Simulation summary

Q: What does optB88-vdW give for monoclinic C5H8N4O4 (space group Cc)?
A: The volume of the unit cell (84 atoms) is 762.1 Å³ and the volume per atom is 9.073 Å³.

Task: estimate the r²SCAN+rVV10 result for α-PbO2-type SnO2 (space group Pbcn).
Answer: volume of the unit cell 141.2 Å³ and number of formula units Z 4